DFT results

Calculations on WTaN2 [Imm2, no. 44] with MACE-MPA-0 (machine-learned potential) yield a volume of 10.3 Å³ per atom.
With r2SCAN+rVV10, we obtain for Ag(001) on SrO-ended SrTiO3(001) (cubic perovskite structure) a vertical distance across the interface of 2.65 Å.